Calculated properties

crystal & symmetry & lab value & method & remark & result \\
\hline
trigonal Ti$_{8}$Al$_{2}$C$_{3}$N$_{3}$ & P-3m1, No. 164 & - & PET-OMat-S (machine-learned potential) & - & Voigt–Reuss–Hill shear modulus 126.5 GPa; aggregate Young's modulus Y (VRH) 306.7 GPa; elastic tensor component C$_{11}$ 348.3 GPa; elastic tensor component C$_{12}$ 94.44 GPa; elastic tensor component C$_{13}$ 96.71 GPa; elastic tensor component C$_{33}$ 326.8 GPa \\
tetragonal Co$_{3}$AgAu$_{3}$ & I4mm, No. 107 & - & PET-OMat-S (machine-learned potential) & - & Voigt–Reuss–Hill shear modulus 23.09 GPa; aggregate Young's modulus Y (VRH) 65.56 GPa; elastic tensor component C$_{11}$ 160.2 GPa; elastic tensor component C$_{12}$ 111.9 GPa; elastic tensor component C$_{13}$ 135.1 GPa; elastic tensor component C$_{33}$ 146.4 GPa \\
tetragonal Cs$_{2}$Rb$_{2}$OAt$_{2}$ & I4/mmm, No. 139 & - & SG4 & - & Voigt–Reuss–Hill shear modulus 3.91 GPa; aggregate Young's modulus Y (VRH) 10.23 GPa; elastic tensor component C$_{11}$ 20.79 GPa; elastic tensor component C$_{12}$ 5.99 GPa; elastic tensor component C$_{13}$ 3.29 GPa \\
triclinic ZnCdHgO$_{3}$ & P1, No. 1 & - & GGA-PBEsol & - & Voigt–Reuss–Hill shear modulus 16.05 GPa; aggregate Young's modulus Y (VRH) 45.94 GPa; maximum zone-centre phonon frequency ω$_{max}$ of the modelled cell 500.4 cm^-1; mixing energy relative to ZnCd$_{2}$O$_{3}$ and ZnHg$_{2}$O$_{3}$ in the Cc structure 0.689 meV atom⁻¹; Poisson's ratio (Voigt–Reuss–Hill average) 0.431; longitudinal wave velocity of the polycrystalline aggregate 4.078 km/s \\
orthorhombic BaMgZn$_{2}$ & Amm2, No. 38 & - & MACE-MPA-0 (machine-learned potential) & - & Voigt–Reuss–Hill shear modulus 11.25 GPa; aggregate Young's modulus Y (VRH) 29.10 GPa; Poisson's ratio (Voigt–Reuss–Hill average) 0.294; longitudinal wave velocity of the polycrystalline aggregate 2.978 km/s; transverse elastic wave velocity in the polycrystal 1.609 km/s; Debye temperature from elastic constants 176.2 K \\
tetragonal Nb$_{3}$MnFe$_{2}$ & P4/mmm, No. 123 & - & PET-OMat-S (machine-learned potential) & - & Voigt–Reuss–Hill shear modulus 59.43 GPa; aggregate Young's modulus Y (VRH) 161.4 GPa; elastic tensor component C$_{11}$ 279.1 GPa; elastic tensor component C$_{12}$ 142.2 GPa; elastic tensor component C$_{13}$ 150.2 GPa; elastic tensor component C$_{33}$ 263.1 GPa \\
Fe6In2SnSb & P-6m2 & - & SevenNet-0 (machine-learned potential) & - & Voigt–Reuss–Hill shear modulus 25.51 GPa; aggregate Young's modulus Y (VRH) 70.54 GPa; elastic tensor component C$_{11}$ 138.5 GPa; elastic tensor component C$_{12}$ 109.2 GPa; elastic tensor component C$_{13}$ 57.18 GPa; elastic tensor component C$_{33}$ 176.6 GPa \\
Hg2As3P & Pc & - & HSE & - & Voigt–Reuss–Hill shear modulus 27.19 GPa; aggregate Young's modulus Y (VRH) 69.51 GPa; maximum zone-centre phonon frequency ω$_{max}$ of the modelled cell 364.9 cm^-1; mixing energy relative to HgP$_{2}$ and HgAs$_{2}$ in the Pna21 structure 18.86 meV atom⁻¹; Poisson's ratio (Voigt–Reuss–Hill average) 0.278; longitudinal wave velocity of the polycrystalline aggregate 3.583 km/s \\
Y4Pd2Ag & R-3m & - & PET-OMat-S (machine-learned potential) & - & Voigt–Reuss–Hill shear modulus 19.34 GPa; aggregate Young's modulus Y (VRH) 52.90 GPa; elastic tensor component C$_{11}$ 89.94 GPa; elastic tensor component C$_{12}$ 59.26 GPa; elastic tensor component C$_{13}$ 53.45 GPa; elastic tensor component C$_{33}$ 88.49 GPa \\
MoNi4 & I4/m & Ni0.8Mo0.2 (alloy, Fm-3m): Young's modulus 189 GPa (film, electrodeposited, 29 wt% Mo, about 6 nm grains, nanoindentation) & PET-OMAD-S (machine-learned potential) & - & Voigt–Reuss–Hill shear modulus 92.99 GPa; aggregate Young's modulus Y (VRH) 245.9 GPa; elastic tensor component C$_{11}$ 327.1 GPa; elastic tensor component C$_{12}$ 168.2 GPa; elastic tensor component C$_{13}$ 193.1 GPa; elastic tensor component C$_{33}$ 309.1 GPa \\
cubic KNaBaSn & F-43m, No. 216 & - & PET-OMat-S (machine-learned potential) & - & Voigt–Reuss–Hill shear modulus 8.47 GPa; aggregate Young's modulus Y (VRH) 21.82 GPa; elastic tensor component C$_{11}$ 27.29 GPa; elastic tensor component C$_{12}$ 12.09 GPa; elastic tensor component C$_{44}$ 9.11 GPa; Poisson's ratio (Voigt–Reuss–Hill average) 0.288 \\
trigonal WRuN$_{2}$ & P3m1, No. 156 & - & PET-MAD-S 1.6 (machine-learned potential) & doubtful: it relaxed to a cell whose proportions differ from the given one's by over 8% & Voigt–Reuss–Hill shear modulus 53.61 GPa; aggregate Young's modulus Y (VRH) 150.8 GPa; elastic tensor component C$_{11}$ 299.9 GPa; elastic tensor component C$_{12}$ 221.1 GPa; elastic tensor component C$_{13}$ 236.8 GPa; elastic tensor component C$_{33}$ 511.1 GPa \\
tetragonal Ta$_{2}$Co$_{5}$NiAl$_{4}$ & I4/mmm, No. 139 & - & PET-OMat-S (machine-learned potential) & - & Voigt–Reuss–Hill shear modulus 84.55 GPa; aggregate Young's modulus Y (VRH) 219.8 GPa; elastic tensor component C$_{11}$ 298.8 GPa; elastic tensor component C$_{12}$ 102.9 GPa; elastic tensor component C$_{13}$ 144.9 GPa; elastic tensor component C$_{33}$ 265.5 GPa \\
orthorhombic copper aluminum disulfide & Pmn2$_{1}$, No. 31 & - & SevenNet-0 (machine-learned potential) & - & Voigt–Reuss–Hill shear modulus 19.72 GPa; aggregate Young's modulus Y (VRH) 50.59 GPa; Poisson's ratio (Voigt–Reuss–Hill average) 0.283; longitudinal wave velocity of the polycrystalline aggregate 4.482 km/s; transverse elastic wave velocity in the polycrystal 2.467 km/s; Debye temperature from elastic constants 302.5 K \\
orthorhombic GaAl$_{2}$As$_{3}$ & Immm, No. 71 & - & PET-OMAD-S (machine-learned potential) & - & Voigt–Reuss–Hill shear modulus 26.49 GPa; aggregate Young's modulus Y (VRH) 71.37 GPa; Poisson's ratio (Voigt–Reuss–Hill average) 0.347; longitudinal wave velocity of the polycrystalline aggregate 4.628 km/s; transverse elastic wave velocity in the polycrystal 2.241 km/s; Debye temperature from elastic constants 284.6 K \\
orthorhombic CaHfBr$_{6}$ & Pmma, No. 51 & - & rVV10 & - & Voigt–Reuss–Hill shear modulus 11.49 GPa; aggregate Young's modulus Y (VRH) 30.22 GPa; maximum zone-centre phonon frequency ω$_{max}$ of the modelled cell 231.1 cm^-1; Poisson's ratio (Voigt–Reuss–Hill average) 0.316 \\